SrSb2O6 (10-11) with a PbSb2O6 (10-11) overlayer / r2SCAN+rVV10 / ideal work of separation 2.13 J/m^2 / shortest interfacial contact distance 2.00 angstrom / interface dipole (ID) 0.231 eV
orthorhombic SrZrO3 (010) with a CaZrO3 (010) overlayer / r2SCAN+rVV10 / ideal work of separation 2.87 J/m^2 / shortest interfacial contact distance 2.10 angstrom / interface dipole (ID) 1.57 eV
Ru2Si (100) with a LaRh2 (100) overlayer, lattice match 3 / r2SCAN+rVV10 / ideal work of separation 3.91 J/m^2 / shortest interfacial contact distance 2.34 angstrom / V_CPD -0.521 eV
CaB2O4 (001) with an InAs (110) overlayer / r2SCAN+rVV10 / ideal work of separation 0.38 J/m^2 / shortest interfacial contact distance 2.24 angstrom / interface dipole (ID) 0.84 eV
CoAl (100) with a VN (100) overlayer, lattice match 3 / r2SCAN+rVV10 / ideal work of separation 4.63 J/m^2 / shortest interfacial contact distance 1.87 angstrom / V_CPD -0.537 eV
ferroelectric orthorhombic HfO2 (100) with a CuBS2 (101) overlayer / r2SCAN+rVV10 / ideal work of separation 0.83 J/m^2 / shortest interfacial contact distance 1.90 angstrom / interface dipole (ID) -0.02 eV
rhombohedral Ga2O3 (0001) with a Sb2Te (0001) overlayer / r2SCAN+rVV10 (remark: this method failed a lab check: work of separation) / ideal work of separation 0.45 J/m^2
In4Sn3O12 (001) with a LaOS (111) overlayer / r2SCAN+rVV10 / ideal work of separation 1.21 J/m^2 / shortest interfacial contact distance 2.15 angstrom / interface dipole (ID) -2.15 eV
HgCdTe2 (100) [zincblende (110)] with a LaMg (110) overlayer / r2SCAN+rVV10 (remark: this method failed a lab check: work of separation) / ideal work of separation 1.79 J/m^2
ZrSe2 (0001) with a TaO2 (100) overlayer / r2SCAN+rVV10 (remark: this method failed a lab check: work of separation) / ideal work of separation 0.272 J/m^2
triclinic HfZrO4 (001) [baddeleyite (001)] with a CaO2 (001) overlayer / r2SCAN+rVV10 / ideal work of separation 0.816 J/m^2 / shortest interfacial contact distance 2.12 angstrom / interface dipole (ID) -0.678 eV
BaS3 (001) with a BaSe (100) overlayer / r2SCAN+rVV10 / ideal work of separation 0.312 J/m^2 / shortest interfacial contact distance 3.24 angstrom / interface dipole (ID) -0.185 eV